Computed values

Crystal	Space group	Theory	Result	experiment
GaCdCuS3	Cm, no. 8	r²SCAN	E_hull 28 meV atom⁻¹; crystal binding energy relative to isolated atoms 3.49 eV atom⁻¹; density ρ 4.58 g/cm³	-
PaMnSeS2	P21/m, no. 11	r²SCAN	E_hull 53 meV atom⁻¹; crystal binding energy relative to isolated atoms 5.10 eV atom⁻¹; density ρ 6.47 g/cm³; E_form (SOC) -1.491 eV atom⁻¹	-
RbYZnSe3	Cmcm	r2SCAN+rVV10	E_hull 0.0 meV atom⁻¹; crystal binding energy relative to isolated atoms 4.14 eV atom⁻¹; density ρ 4.71 g/cm³	-
Re3TlBr10	C2/m, no. 12	r2SCAN+rVV10	E_hull 7 meV atom⁻¹; crystal binding energy relative to isolated atoms 3.46 eV atom⁻¹; density ρ 6.55 g/cm³; E_form (SOC) -0.491 eV atom⁻¹	-
ThCs2S3	C2/m, no. 12	r2SCAN+rVV10	E_hull 0.0 meV atom⁻¹; crystal binding energy relative to isolated atoms 4.80 eV atom⁻¹; density ρ 4.87 g/cm³; E_form (SOC) -1.940 eV atom⁻¹	-
WSb3(PO4)6	R3	r2SCAN+U	E_hull 45 meV atom⁻¹; density ρ 3.86 g/cm³	-
In2MgCaCl6	R-3, no. 148	r2SCAN+rVV10	E_hull 24 meV atom⁻¹; crystal binding energy relative to isolated atoms 3.61 eV atom⁻¹; density ρ 3.18 g/cm³	-
MoLaBa2O6	P21/c, no. 14	r2SCAN+U	E_hull 19 meV atom⁻¹; density ρ 6.29 g/cm³	-
trititanium pentaoxide (Ti3O5)	P1, no. 1	r2SCAN+U	E_hull 0.0 meV atom⁻¹; density ρ 3.92 g/cm³	Ti3O5 (C2/m): density = 4.21 g/cm³ (298 K)
RbPuSiSe4	P-1	r2SCAN+rVV10	E_hull 0.0 meV atom⁻¹; crystal binding energy relative to isolated atoms 4.22 eV atom⁻¹; density ρ 5.49 g/cm³; E_form (SOC) -1.320 eV atom⁻¹	-
CsSrN9	C2/c, no. 15	r²SCAN	E_hull 36 meV atom⁻¹; crystal binding energy relative to isolated atoms 4.36 eV atom⁻¹; density ρ 3.15 g/cm³	-
Cu2SiTe3	Fdd2, no. 43	r2SCAN+rVV10	E_hull 24 meV atom⁻¹; crystal binding energy relative to isolated atoms 3.52 eV atom⁻¹; density ρ 5.82 g/cm³; E_form (SOC) -0.079 eV atom⁻¹	Cu2SiTe3 (cubic or tetragonal): density = 5.47 g/cm³ (300 K)
AlNiS2	I212121, no. 24	r²SCAN	E_hull 52 meV atom⁻¹; crystal binding energy relative to isolated atoms 4.40 eV atom⁻¹; density ρ 3.50 g/cm³	-
GaAgCl5	C2/c, no. 15	r2SCAN+rVV10	E_hull 13 meV atom⁻¹; crystal binding energy relative to isolated atoms 2.85 eV atom⁻¹; density ρ 3.16 g/cm³	-
SrTe2F10	C2/c, no. 15	r2SCAN+rVV10	E_hull 0.0 meV atom⁻¹; crystal binding energy relative to isolated atoms 3.99 eV atom⁻¹; density ρ 4.94 g/cm³; E_form (SOC) -2.762 eV atom⁻¹	-
US2O9	P-1	r²SCAN	E_hull 0.0 meV atom⁻¹; crystal binding energy relative to isolated atoms 5.05 eV atom⁻¹; density ρ 4.31 g/cm³; E_form (SOC) -1.972 eV atom⁻¹	-